Computed values

formula, symmetry, theory, result
P1 Pt1 Y2, Amm2, r2SCAN meta-GGA, unit-cell volume (8 atoms) 173.2 Å³
Fe4P3, C2/m, r2SCAN meta-GGA, conventional cell volume (Z = 4) 327.0 Å³; volume per atom 11.68 Å³
Al3 La1, R-3m, vdW-DF2, "cell volume (hexagonal axes, 36 atoms) 806.7 Å³"
Ba1 Ca2 Ni4 Si4 Sr1, I4mm, PET-OMat-S (machine-learned potential), cell volume V 531.0 Å³; number of formula units Z 2; volume per atom 22.13 Å³
Ni2Cu3, Immm, EAM (force field), cell volume 114.6 Å³; number of atoms in the cell 10
Ga6 La1 Pd1, P4/mmm, r2SCAN+SOC, volume of the conventional unit cell 151.6 Å³; number of atoms in the cell 8; volume per atom 18.95 Å³
Bi1 N2 Sc3, P63/mmc, r2SCAN meta-GGA, volume of the unit cell 185.5 Å³; number of atoms in the cell 12
HgTiO3, R-3, r2SCAN meta-GGA, "volume of the unit cell (hexagonal axes, Z = 6) 371.1 Å³"